Computed values

triclinic AgSeO4 [P-1] by r²SCAN → cell volume 183.2 Å³, number of formula units Z 2
pyrochlore Y2Ti2O7 [Fd-3m] by r2SCAN+rVV10 → volume of the unit cell (88 atoms) 1022 Å³